Calculated properties

SnK₆Br₈ (#148)
functional: r2SCAN+rVV10
energy above the convex hull: 32 meV per atom
cohesion energy: 3.11 eV atom⁻¹
density: 3.20 g/cm3
formation energy per atom including spin-orbit coupling: -1.720 eV atom⁻¹

I-copper tungsten sulfide, T = 300 K
functional: r2SCAN+rVV10
lattice thermal conductivity along the a axis: 9.9 W/mK
κ_lat (b axis): 9.9 W/mK
lattice thermal conductivity along the c axis: 1.7 W/mK